Compound & Symmetry & Functional & Result \\
\hline
AlHfAu$_2$ & #225 & BEEF-vdW & unit cell volume 293.4 Å³; number of formula units Z 4 \\
SnRa$_3$S$_4$ & #160 & r²SCAN+rVV10 & unit cell volume (hexagonal axes, 24 atoms) 810.2 Å³; volume per atom 33.76 Å³ \\
PbP$_7$ & #14 & r²SCAN & unit cell volume 721.0 Å³; number of atoms in the cell 32 \\
Au$_3$La$_3$As$_4$ & #220 & r²SCAN+rVV10 & unit cell volume (Z = 4) 936.8 Å³; volume per atom 23.42 Å³ \\
TlCuRhCl6 & C2 & r²SCAN+rVV10 & unit cell volume 459.7 Å³; number of formula units Z 2 \\
NiGeC & #216 & GGA-PBEsol & unit cell volume 138.6 Å³; number of atoms in the cell 12 \\
Al$_2$W$_3$Nb$_2$Ta & #5 & PET-OMAD-S (machine-learned potential) & unit cell volume (Z = 2) 257.0 Å³; volume per atom 16.06 Å³ \\
NaSiP & P63mc & r²SCAN+rVV10 & unit cell volume (Z = 2) 121.4 Å³; volume per atom 20.23 Å³ \\
cubic boron arsenide & #216 & GGA-PBEsol & unit cell volume (8 atoms) 109.1 Å³; volume per atom 13.63 Å³ \\
CuNiSn4 & P4/mmm & HSE & unit cell volume 127.0 Å³; number of formula units Z 1 \\
CuAu-type In$_{0.5}$Ga$_{0.5}$As & - & r²SCAN & unit cell volume (4 atoms) 102.1 Å³; volume per atom 25.53 Å³ \\
CsInP2S6 & Imm2 & PET-OMat-S+D3(BJ) (machine-learned potential) & unit cell volume (20 atoms) 531.5 Å³ \\
PbSnCaCl$_6$ & #149 & PET-OMat-S (machine-learned potential) & unit cell volume (Z = 1) 278.7 Å³ \\
Y$_3$P$_2$Se & #164 & r²SCAN & unit cell volume (6 atoms) 139.7 Å³; volume per atom 23.28 Å³ \\
In2Ga3N5 & R3m & GGA-PBEsol & unit cell volume (hexagonal axes) 389.5 Å³; number of formula units Z 3 \\
SnCa$_3$LiSb & #26 & r²SCAN & unit cell volume (Z = 2) 343.8 Å³; volume per atom 28.65 Å³ \\
ZnBe3ReN5 & P21 & r²SCAN+rVV10 & unit cell volume (Z = 2) 193.6 Å³ \\
NiPt2AgCu4 & Pmm2 & SevenNet-l3i5 (machine-learned potential) & unit cell volume (Z = 1) 108.0 Å³; volume per atom 13.49 Å³ \\
Ti2AlC MAX phase & P63/mmc & r²SCAN0 & unit cell volume 109.0 Å³; number of atoms in the cell 8; volume per atom 13.62 Å³ \\
InRbSiO$_4$ & #173 & GGA-PBE & unit cell volume (Z = 2) 251.6 Å³ \\
Ga3C & P6/mmm & r²SCAN & unit cell volume (8 atoms) 127.8 Å³ \\
PtIr2Si2 & P-3m1 & GGA-PBEsol & unit cell volume (Z = 1) 72.01 Å³ \\
PtSn$_2$S$_3$Se$_3$ & #156 & r²SCAN+rVV10 & unit cell volume 207.7 Å³; number of atoms in the cell 9 \\
W$_8$Ba$_7$LiO$_{32}$ & #82 & r²SCAN & unit cell volume (96 atoms) 1580 Å³ \\
Li2RhGaO4 & P-3m1 & optB86b-vdW & unit cell volume (Z = 1) 91.22 Å³ \\
Mn4Co4GeSi3 & Pm & r²SCAN & unit cell volume 147.0 Å³; number of formula units Z 1 \\
vacancy-ordered double perovskite cesium hexachlorostannate & #225 & GGA-PBEsol & unit cell volume 1108 Å³; number of atoms in the cell 36 \\
Sc$_8$PSe$_3$S$_4$ & #166 & r²SCAN & unit cell volume (hexagonal axes) 903.8 Å³; number of atoms in the cell 48; volume per atom 18.83 Å³ \\
L10 PdMn & #123 & r²SCAN & unit cell volume (Z = 1) 29.80 Å³ \\
Ta$_8$Si$_3$C & #89 & HSE & unit cell volume 182.7 Å³; number of atoms in the cell 12 \\
Ru$_2$Ti$_2$AsP & #174 & LDA & unit cell volume 249.0 Å³; number of formula units Z 3 \\
arsenic telluride & #12 & PET-OMat-S+D3(BJ) (machine-learned potential) & unit cell volume (20 atoms) 551.0 Å³ \\